[r2SCAN] Zn3AuNi2 in P4/mmm: Ni–Zn nearest-neighbor distance = 2.48 Å, Au–Au nearest-neighbor distance = 2.75 Å